DFT results

As1 La4 P3 (space group Pm-3m) | DFT-LDA | E_f: -1.55 eV per atom
Bi5 Sb1 Se1 Te8 (space group Cm) | PET-OMat-S+D3(BJ) (machine-learned potential) | E_f: -0.23 eV per atom
Al2 Ga1 N3 (space group P3m1), biaxial ε_∥ = -3%, (0001) plane | PET-OMAD-S+D3(BJ) (machine-learned potential) | elastic strain energy: 28.98 meV atom⁻¹ | average in-plane stress (σ_xx + σ_yy)/2 (tensile > 0): -15.26 GPa
Cu3 Se3 Ta1 Te1 (space group R3m) | r²SCAN | D_calc: 6.45 g/cm3 | signed distance to the hull of all other phases (positive above): -1 meV atom⁻¹ | cohesive energy (E_coh): 4.22 eV per atom